Calculated properties

crystal; space group; functional; result
trigonal As2In3N; No. 156; DFT (r2SCAN); volume of the unit cell (Z = 2) 286.7 Å³
triclinic BaCu2S3SeTi; No. 1; PET-MAD-S 1.6 (machine-learned potential); "cell volume V (8 atoms) 187.0 Å³; volume per atom 23.38 Å³"
beta-strontium carbodiimide; -; MACE-MPA-0 (machine-learned potential); unit-cell volume (hexagonal axes, Z = 3) 211.8 Å³
monoclinic GeO2Ti2; No. 12; DFT (PBEsol); "conventional cell volume 241.6 Å³; number of atoms in the cell 20"
tetragonal AuTe2Y; No. 113; r²SCAN+rVV10; "cell volume 227.1 Å³; number of formula units Z 2"
trigonal Cd2Pb3S6Sn; No. 156; DFT (PBEsol); "conventional cell volume 279.2 Å³; number of formula units Z 1"
orthorhombic BrH2Li2N; No. 59; HSE06+D3; "cell volume 142.9 Å³; number of formula units Z 2"
triclinic CuLu3O6; No. 2; DFT (r2SCAN); "unit cell volume (Z = 1) 122.9 Å³; volume per atom 12.29 Å³"
Zr2TiPtSi4; Pm; CHGNet 0.3.0 (machine-learned potential); "unit-cell volume 132.3 Å³; number of atoms in the cell 8"
tetragonal CN4Nb4Ta; No. 107; DFT (PBEsol); "unit-cell volume 212.7 Å³; number of formula units Z 2"
ottemannite ditin trisulfide; No. 62; LAK; cell volume V (20 atoms) 526.8 Å³
rhombohedral CoFeGeRu; No. 160; PET-OMat-S (machine-learned potential); volume of the unit cell (hexagonal axes, 12 atoms) 153.2 Å³
tetragonal CrNi6Sn; No. 123; MACE-MPA-0 (machine-learned potential); "unit-cell volume (Z = 1) 96.10 Å³; volume per atom 12.01 Å³"
BaPdCl4; Pbcn; r²SCAN+rVV10; "unit cell volume 636.5 Å³; number of formula units Z 4; volume per atom 26.52 Å³"
tetragonal EuIO4Sb2; No. 123; DFT (r2SCAN); unit-cell volume (8 atoms) 143.6 Å³
CuPd2Al4; Cmmm; DFT (PBEsol); "unit cell volume 209.1 Å³; number of atoms in the cell 14"
monoclinic stannic oxide (SnO2); No. 15; rigid-ion Morse (force field); "unit-cell volume (Z = 8) 402.6 Å³; volume per atom 16.78 Å³"
Al3V3As8; P-6; PET-OMat-S (machine-learned potential); "volume of the unit cell 346.5 Å³; number of formula units Z 1; volume per atom 24.75 Å³"
orthorhombic NiSc; No. 63; DFT-LDA; "unit cell volume 122.2 Å³; number of atoms in the cell 8"
SnGe3Te4; Pm; rev-vdW-DF2; unit cell volume (8 atoms) 232.4 Å³
orthorhombic cuprous sulfide (Cu2S); No. 63; DFT (PBE); unit cell volume (Z = 4) 202.3 Å³
tetragonal FeNi6; No. 139; EAM (force field); "cell volume 150.0 Å³; number of formula units Z 2; volume per atom 10.72 Å³"
triclinic C8H6F3N5O2; No. 2; r²SCAN+rVV10; "unit-cell volume 483.8 Å³; number of formula units Z 2"
rhombohedral F6SnTi; No. 148; r²SCAN+rVV10; "volume of the conventional unit cell (hexagonal axes) 296.9 Å³; number of atoms in the cell 24"
rhombohedral AgCoCu4Sn2; No. 160; DFT (PBEsol); "cell volume V (hexagonal axes, 24 atoms) 343.4 Å³; volume per atom 14.31 Å³"
matlockite-type BaFCl; P4/nmm; DFT (PBE); "unit-cell volume (Z = 2) 143.4 Å³; volume per atom 23.91 Å³"
tetragonal In4IrLiSr; No. 123; DFT (r2SCAN); "unit cell volume (Z = 1) 170.4 Å³; volume per atom 24.34 Å³"
orthorhombic CoZnZr3; No. 26; DFT (r2SCAN); "volume of the conventional unit cell 188.5 Å³; number of formula units Z 2"
cubic BaH6NiRb; No. 216; DFT (r2SCAN); "unit cell volume 506.2 Å³; number of atoms in the cell 36"
trigonal Cd3S8Zn5; No. 156; PET-OMat-S (machine-learned potential); "unit cell volume 357.3 Å³; number of formula units Z 1"
cubic Cl3CsHg; No. 221; PET-OMat-S (machine-learned potential); volume of the unit cell (5 atoms) 157.4 Å³
orthorhombic Ca2MgO3; No. 71; DFT (PBEsol); "conventional cell volume (Z = 2) 146.7 Å³; volume per atom 12.22 Å³"